Simulation summary

At the r2SCAN level, Hf$_{2}$Ni$_{2}$P$_{3}$ [C2/m] shows a nearest neighbours (Ni–P) of 2.19 Å and a nearest neighbours (Hf–P) of 2.60 Å.
According to r2SCAN, Cu$_{2}$ZnGeSe$_{2}$S$_{2}$ [Fmm2] (at 300 K) has a median free path (heat carriers) of 150 nm, a median speed (heat carriers) of 2.5 km/s and a median lifetime (heat carriers) of 50 ps.
According to r2SCAN with spin–orbit coupling, conduction-band electrons in Ir1 Nb1 O6 Sr2 [C2/m, No. 12] has a Seebeck coefficient at 900 K (doping 1e+18 per cm³) of -715 μV/K, a Seebeck coefficient at 900 K (doping 1e+19 per cm³) of -520 μV/K, a Seebeck coefficient at 900 K (doping 1e+20 per cm³) of -323 μV/K and a Seebeck coefficient at 900 K (doping 1e+21 per cm³) of -134 μV/K.
At the r2SCAN level, Ca2AuP [R3m] (remark: without LO-TO splitting) shows a top optical phonon of 267 cm⁻¹.